DFT results

Formula & Symmetry & Method & Result \\
\hline
Sc2CSb & R-3m & r2SCAN & average volume per atom 18.1 Å^3/atom \\
GdLiK2Cl6 & Fm-3m, #225 & r²SCAN+rVV10 & average volume per atom 26.8 Å^3/atom \\
CuPt6Mn & P4/mmm, #123 & r2SCAN & 3d-projected local density of states at the Fermi level per eV per manganese atom 0.25; 5d-projected local density of states at the Fermi level per eV per platinum atom 0.83; 3d-projected local density of states at the Fermi level per eV per copper atom 0.25 \\
CuLaOTe & P4/nmm, #129 & PBE0 & average volume per atom 20.5 Å^3/atom \\
GaInSr2S5 & Cmc21, #36 & r2SCAN & elastic constant C44 25.4 GPa; elastic constant C55 36.0 GPa; elastic constant C66 31.5 GPa \\
Zr3Co2Au & P4/mmm & r2SCAN & G 50.5 GPa; elastic modulus 135 GPa; Poisson's ratio 0.34; theoretical density 9.22 g/cc; bulk modulus B 136 GPa; universal elastic anisotropy (A_U) 0.07 \\
Al8P7As & F-43m, #216 & r²SCAN+D4 & formation enthalpy -0.72 eV atom⁻¹ \\
rocksalt SnTe & - & r²SCAN+rVV10 & lowest antisite pair formation energy 1.57 eV \\